Computed values

Within r²SCAN, Li₂SO₄·H₂O (space group P2₁) is found to have a modulus of rigidity of 20.1 GPa, an elastic modulus of 49.4 GPa, a ν of 0.23, a ρ of 2.08 g/cm^3, a hydrostatic bulk modulus of 30.6 GPa and a universal anisotropy factor AU of 0.34. Experiment gives it a density of 2.06 g/cm³ (monoclinic) and a bulk modulus of 25.4 GPa (single crystal, 298 K, Reuss value from measured single-crystal elastic constants). Within r²SCAN, CuNiCoSe₄ (space group Imma) is found to have a modulus of rigidity of 36.1 GPa, an elastic modulus of 96.3 GPa, a ν of 0.33, a ρ of 6.58 g/cm^3, a hydrostatic bulk modulus of 96.6 GPa and a universal anisotropy factor AU of 0.01. Within r2SCAN+rVV10, ordered Cd₀.₅Zn₀.₅Se (space group Pmn2₁) is found to have a modulus of rigidity of 20.1 GPa, an elastic modulus of 54.3 GPa, a ν of 0.35, a ρ of 5.52 g/cm^3, a hydrostatic bulk modulus of 59.5 GPa and a universal anisotropy factor AU of 0.20. UMoC₂ (space group Pnma) was studied in r²SCAN, where its modulus of rigidity equals 145.5 GPa and its elastic modulus equals 365 GPa. Li₂TiV₂O₆ (space group C2/m) was studied in r2SCAN+U, where its modulus of rigidity equals 62 GPa and its elastic modulus equals 156 GPa. Ba7Zn8W(CO3)8F16 (space group P1) was studied in r²SCAN, where its modulus of rigidity equals 31 GPa and its elastic modulus equals 80 GPa. LiEuAs (space group Pnma) was studied in r²SCAN, where its modulus of rigidity equals 32.4 GPa, its elastic modulus equals 77.9 GPa, its ν equals 0.20, its ρ equals 5.91 g/cm^3, its hydrostatic bulk modulus equals 41.8 GPa and its universal anisotropy factor AU equals 0.96. Within r2SCAN+U, KTi₂F₇ (space group P2/m) is found to have a modulus of rigidity of 38.9 GPa, an elastic modulus of 101 GPa, a ν of 0.30, a ρ of 3.34 g/cm^3, a hydrostatic bulk modulus of 81.5 GPa and a universal anisotropy factor AU of 2.0. Ba₂C₂₀F₃ (space group Pmmm) was studied in r²SCAN, where its modulus of rigidity equals 67 GPa and its elastic modulus equals 163 GPa. Within r²SCAN, NdFeB₄ (space group Pbam) is found to have a modulus of rigidity of 163 GPa and an elastic modulus of 365 GPa. Within r²SCAN, Mg2MnRhAs2 (space group Ibam) is found to have a modulus of rigidity of 41.6 GPa, an elastic modulus of 108 GPa, a ν of 0.30, a ρ of 5.79 g/cm^3, a hydrostatic bulk modulus of 89.3 GPa and a universal anisotropy factor AU of 0.20. Na₂MgSiS₄ (space group I-42m) was studied in r2SCAN+rVV10, where its modulus of rigidity equals 17 GPa and its elastic modulus equals 44 GPa. ScTiAu6 (space group Pmm2) was studied in r²SCAN, where its modulus of rigidity equals 46.3 GPa, its elastic modulus equals 126 GPa, its ν equals 0.36, its ρ equals 15.2 g/cm^3, its hydrostatic bulk modulus equals 148 GPa and its universal anisotropy factor AU equals 0.39. Within r2SCAN+rVV10, CuAlBr4 (space group P-42c) is found to have a modulus of rigidity of 9.7 GPa, an elastic modulus of 24.6 GPa, a ν of 0.27, a ρ of 4.08 g/cm^3, a hydrostatic bulk modulus of 17.3 GPa and a universal anisotropy factor AU of 1.4. Within r²SCAN, SrCaF4 (space group P4/mmm) is found to have a modulus of rigidity of 38.4 GPa, an elastic modulus of 99.5 GPa, a ν of 0.30, a ρ of 3.81 g/cm^3, a hydrostatic bulk modulus of 81.0 GPa and a universal anisotropy factor AU of 0.22. Within r2SCAN+rVV10, K2ZrSnSe4 (space group P2/m) is found to have a modulus of rigidity of 26.3 GPa, an elastic modulus of 64.9 GPa, a ν of 0.23, a ρ of 4.51 g/cm^3, a hydrostatic bulk modulus of 40.2 GPa and a universal anisotropy factor AU of 0.81. Within r²SCAN, Ti4MoN4 (space group I4/m) is found to have a modulus of rigidity of 177 GPa and an elastic modulus of 436 GPa. BaMgSn (space group P4/nmm) was studied in r²SCAN, where its modulus of rigidity equals 22.4 GPa, its elastic modulus equals 54.8 GPa, its ν equals 0.22, its ρ equals 4.67 g/cm^3, its hydrostatic bulk modulus equals 32.9 GPa and its universal anisotropy factor AU equals 0.36. BaGeP (space group P2₁/m) was studied in r2SCAN+rVV10, where its modulus of rigidity equals 16.3 GPa, its elastic modulus equals 42.7 GPa, its ν equals 0.31, its ρ equals 4.51 g/cm^3, its hydrostatic bulk modulus equals 37.1 GPa and its universal anisotropy factor AU equals 6.3. Rh₂WO₆ (space group P4₂/mnm) was studied in r2SCAN+U, where its modulus of rigidity equals 91 GPa and its elastic modulus equals 243 GPa. Within r²SCAN, PdAu₂In₄ (space group R-3m) is found to have a modulus of rigidity of 16.0 GPa, an elastic modulus of 45.2 GPa, a ν of 0.41, a ρ of 10.2 g/cm^3, a hydrostatic bulk modulus of 81.5 GPa and a universal anisotropy factor AU of 4.2. YMgPdGa (space group F-43m) was studied in r²SCAN, where its modulus of rigidity equals 24.9 GPa, its elastic modulus equals 67.8 GPa, its ν equals 0.36, its ρ equals 6.16 g/cm^3, its hydrostatic bulk modulus equals 81.9 GPa and its universal anisotropy factor AU equals 0.32. Within r²SCAN, LaRh₂AsP (space group P4/nmm) is found to have a modulus of rigidity of 69.4 GPa, an elastic modulus of 181 GPa, a ν of 0.30, a ρ of 8.40 g/cm^3, a hydrostatic bulk modulus of 151 GPa and a universal anisotropy factor AU of 0.07. AgBiSBr₂ (space group Cmcm) was studied in r2SCAN+rVV10, where its modulus of rigidity equals 17 GPa and its elastic modulus equals 46 GPa. TiTaC₂ (space group P4/mmm) was studied in r²SCAN, where its modulus of rigidity equals 229 GPa, its elastic modulus equals 549 GPa, its ν equals 0.20, its ρ equals 9.85 g/cm^3, its hydrostatic bulk modulus equals 305 GPa and its universal anisotropy factor AU equals 0.07. Within r²SCAN, Ag₆Au₃In₂ (space group C2/m) is found to have a modulus of rigidity of 24.0 GPa, an elastic modulus of 67.0 GPa, a ν of 0.40, a ρ of 12.3 g/cm^3, a hydrostatic bulk modulus of 108 GPa and a universal anisotropy factor AU of 1.9. PdIn₂GeS₄ (space group P1) was studied in r²SCAN, where its modulus of rigidity equals 28 GPa and its elastic modulus equals 73 GPa. Within r²SCAN, LaYMg₂ (space group P4/mmm) is found to have a modulus of rigidity of 22.0 GPa, an elastic modulus of 55.3 GPa, a ν of 0.26, a ρ of 3.90 g/cm^3, a hydrostatic bulk modulus of 37.9 GPa and a universal anisotropy factor AU of 3.3. Ti₂S₃ (space group P2₁/m) was studied in r²SCAN, where its modulus of rigidity equals 48.0 GPa, its elastic modulus equals 118 GPa, its ν equals 0.23, its ρ equals 3.56 g/cm^3, its hydrostatic bulk modulus equals 70.2 GPa and its universal anisotropy factor AU equals 0.76. Experimentally, Ti2S3 (phase not stated) has a density of 3.584 g/cm³. Within r2SCAN+U, MnSiO3 (space group P21/c) is found to have a modulus of rigidity of 48.0 GPa, an elastic modulus of 121 GPa, a ν of 0.26, a ρ of 3.78 g/cm^3, a hydrostatic bulk modulus of 69.2 GPa and a universal anisotropy factor AU of 1.3. Experimentally, it has a density of 3.819 g/cm³ (primitive clinopyroxene) and a bulk modulus of 102 GPa (clinopyroxene P21/c). Within r²SCAN, CrRhPt (space group C2/m) is found to have a modulus of rigidity of 129 GPa, an elastic modulus of 324 GPa, a ν of 0.26, a ρ of 13.9 g/cm^3, a hydrostatic bulk modulus of 221 GPa and a universal anisotropy factor AU of 0.38. Bi₃(TeO₆)(BO₃) (space group P6₃) was studied in r²SCAN, where its modulus of rigidity equals 37.2 GPa, its elastic modulus equals 94.8 GPa, its ν equals 0.27, its ρ equals 7.67 g/cm^3, its hydrostatic bulk modulus equals 70.0 GPa and its universal anisotropy factor AU equals 0.19.